Computed values

compound, space group, method, total magnetic moment [μB/formula unit]
orthorhombic LiNiPO4, Pnma, PBE+U, 0.00